Simulation summary

| Formula | Space group | System | Theory | Remark | Result |
|---|---|---|---|---|---|
| Ti2CuAl3 | P-6m2 | - | OFR2 | - | near-Fermi-level density of states (DOS, window half-width ≈ 0.4 eV) 0.465 states/eV per atom |
| Ta3V2Pd | Cmmm | - | HSE06 | - | near-Fermi-level density of states (DOS, window half-width ≈ 0.4 eV) 0.675 states/eV per atom |
| TaRh<sub>2</sub>Ga | No. 123 | neutral Rh vacancy defect, 32-atom host supercell | HSE06 | - | near-Fermi-level density of states (DOS, window half-width ≈ 0.4 eV) 0.389 states/eV per atom |
| Sc<sub>4</sub>RhAg<sub>3</sub> | No. 123 | - | HSE06 | - | near-Fermi-level density of states (DOS, window half-width ≈ 0.4 eV) 0.573 states/eV per atom |
| Nb<sub>3</sub>Ti<sub>2</sub>Mo<sub>2</sub> | No. 166 | - | r2SCAN+D3(BJ) | - | near-Fermi-level density of states (DOS, window half-width ≈ 0.4 eV) 1.106 states/eV per atom |
| TiCrC2 | P63/mmc | neutral Cr vacancy, 32-atom cell | r2SCAN | - | near-Fermi-level density of states (DOS, window half-width ≈ 0.4 eV) 0.396 states/eV per atom |
| CaBi | No. 123 | neutral C interstitial, 32-atom host supercell | LDA | doubtful | near-Fermi-level density of states (DOS, window half-width ≈ 0.4 eV) 0.401 states/eV per atom |
| Ti<sub>4</sub>NbGe<sub>3</sub> | No. 140 | - | PBEsol | - | near-Fermi-level density of states (DOS, window half-width ≈ 0.4 eV) 0.867 states/eV per atom |
| CuMn<sub>4</sub>GaSe<sub>8</sub> | No. 119 | neutral Ga-on-Mn antisite, 28-atom host supercell | PBEsol | - | near-Fermi-level density of states (DOS, window half-width ≈ 0.4 eV) 0.606 states/eV per atom; DOS spin polarization near E<sub>F</sub> -8.17 %; net magnetic moment of the simulation cell (spin only) 23.31 Bohr magnetons; largest local spin magnetic moment μ<sub>spin</sub> 3.389 Bohr magnetons |
| TiW<sub>3</sub>N<sub>4</sub> | No. 44 | neutral N vacancy defect (next to 2 Ti and 4 W), 32-atom host supercell | r2SCAN | - | near-Fermi-level density of states (DOS, window half-width ≈ 0.4 eV) 0.356 states/eV per atom |
| Ca3Zn2Ga | P-3m1 | +0.5% biaxial strain in the (10-10) plane | WC | - | near-Fermi-level density of states (DOS, window half-width ≈ 0.4 eV) 0.568 states/eV per atom |
| Pd<sub>8</sub>AuGe<sub>2</sub> | No. 12 | biaxially strained by -1.5% in the (001) plane | PBEsol | - | near-Fermi-level density of states (DOS, window half-width ≈ 0.4 eV) 0.478 states/eV per atom; ΔE vs. the undeformed cell 4.683 meV per atom; mean in-plane stress (negative in compression) -3.270 GPa |
| Sr2RuNbO6 | Fm-3m | - | OFR2 | - | near-Fermi-level density of states (DOS, window half-width ≈ 0.4 eV) 0.304 states/eV per atom; DOS spin polarization near E<sub>F</sub> -53.98 %; largest local spin magnetic moment μ<sub>spin</sub> 0.760 Bohr magnetons |
| CaPtAl | No. 129 | substitutional Sr on the Ca site, sublattice concentration 1/8 | PBEsol | - | near-Fermi-level density of states (DOS, window half-width ≈ 0.4 eV) 0.523 states/eV per atom |
| alpha-WC | - | substitutional Cr on the W site, sublattice concentration 1/18 | PBEsol | - | near-Fermi-level density of states (DOS, window half-width ≈ 0.4 eV) 0.178 states/eV per atom |
| Cu<sub>6</sub>ZnO<sub>8</sub> | No. 225 | ε = -1.5% along [111], all other strain components zero | LDA | - | near-Fermi-level density of states (DOS, window half-width ≈ 0.4 eV) 0.466 states/eV per atom |
| CaLaAuCu | No. 216 | neutral Au-on-La antisite, 32-atom host supercell | HSE06 | - | near-Fermi-level density of states (DOS, window half-width ≈ 0.4 eV) 0.557 states/eV per atom |
| Ca<sub>2</sub>AgIn | No. 225 | neutral In-on-Ag antisite, 32-atom host supercell | LDA | - | near-Fermi-level density of states (DOS, window half-width ≈ 0.4 eV) 0.612 states/eV per atom |
| NbWFe<sub>2</sub>Co<sub>8</sub> | No. 115 | (100) plane strained biaxially by +2.25%, remaining dimensions unchanged | PBEsol | - | near-Fermi-level density of states (DOS, window half-width ≈ 0.4 eV) 1.340 states/eV per atom; DOS spin polarization near E<sub>F</sub> -51.16 %; largest local spin magnetic moment μ<sub>spin</sub> 2.691 Bohr magnetons; mean in-plane stress (negative in compression) 11.04 GPa |
| Zr<sub>6</sub>PtIn | No. 200 | substitutional W on the Zr site, sublattice concentration 1/24 | PBEsol | - | near-Fermi-level density of states (DOS, window half-width ≈ 0.4 eV) 0.947 states/eV per atom |
| Fe9Co2Pd | P4/mmm | - | PBEsol | - | near-Fermi-level density of states (DOS, window half-width ≈ 0.4 eV) 0.810 states/eV per atom; DOS spin polarization near E<sub>F</sub> -24.82 %; largest local spin magnetic moment μ<sub>spin</sub> 2.658 Bohr magnetons; magnetocrystalline anisotropy K per atom (K > 0 for an easy axis) 0.005 meV per atom; magnetocrystalline anisotropy energy density (positive for an easy axis) 0.075 MJ/m³; element-resolved orbital moment for the most magnetic element 0.050 Bohr magnetons |
| Ta<sub>2</sub>WTiC<sub>4</sub> | No. 65 | neutral Ti vacancy defect, 32-atom host supercell | PBEsol | - | near-Fermi-level density of states (DOS, window half-width ≈ 0.4 eV) 0.328 states/eV per atom |
| MgZrCo | No. 63 | neutral Mg-on-Co antisite, 36-atom host supercell | LDA | - | near-Fermi-level density of states (DOS, window half-width ≈ 0.4 eV) 0.712 states/eV per atom |
| HfTiIr<sub>2</sub> | No. 51 | superlattice with 4/4 periodicity | r2SCAN | - | near-Fermi-level density of states (DOS, window half-width ≈ 0.4 eV) 0.748 states/eV per atom |
| WInO<sub>4</sub> | No. 65 | neutral In-on-W antisite, 24-atom host supercell | r2SCAN | doubtful: the average over energy may be far from the value at the Fermi level itself, and can even change the other way | near-Fermi-level density of states (DOS, window half-width ≈ 0.4 eV) 0.164 states/eV per atom |
| BaMg<sub>2</sub>Co | No. 63 | - | PBEsol | - | near-Fermi-level density of states (DOS, window half-width ≈ 0.4 eV) 1.002 states/eV per atom; DOS spin polarization near E<sub>F</sub> -21.46 %; largest local spin magnetic moment μ<sub>spin</sub> 0.397 Bohr magnetons |
| Ni2BiSbAsP | P21 | - | r2SCAN | - | near-Fermi-level density of states (DOS, window half-width ≈ 0.4 eV) 0.381 states/eV per atom; excess enthalpy over a mechanical mixture of P21 Ni<sub>2</sub>BiSbAs<sub>2</sub> and P21 Ni<sub>2</sub>BiSbP<sub>2</sub> 12.80 meV per atom |
| YCo<sub>3</sub>Cu<sub>2</sub> | No. 191 | neutral Cu vacancy defect, 36-atom host supercell | BEEF-vdW | - | near-Fermi-level density of states (DOS, window half-width ≈ 0.4 eV) 0.876 states/eV per atom; DOS spin polarization near E<sub>F</sub> -52.56 %; net magnetic moment of the simulation cell (spin only) 22.38 Bohr magnetons; largest local spin magnetic moment μ<sub>spin</sub> 1.435 Bohr magnetons |
| Nb<sub>6</sub>MoCo<sub>5</sub> | No. 71 | - | LDA | - | near-Fermi-level density of states (DOS, window half-width ≈ 0.4 eV) 1.304 states/eV per atom; DOS spin polarization near E<sub>F</sub> -2.41 %; largest local spin magnetic moment μ<sub>spin</sub> 1.022 Bohr magnetons |
| Ca2AlO4 | I4/mmm | - | HSE06 | - | near-Fermi-level density of states (DOS, window half-width ≈ 0.4 eV) 0.556 states/eV per atom |
| YAg<sub>7</sub>O<sub>12</sub> | No. 204 | - | HSE06 | - | near-Fermi-level density of states (DOS, window half-width ≈ 0.4 eV) 0.212 states/eV per atom |
| Ti<sub>2</sub>Sn<sub>3</sub>SSe<sub>9</sub> | No. 8 | - | SG4 | - | near-Fermi-level density of states (DOS, window half-width ≈ 0.4 eV) 0.393 states/eV per atom |